orthorhombic ZnSiN2 (Pna21) by LDA → conventional cell volume 159.7 Å³, number of atoms in the cell 16, volume per atom 9.980 Å³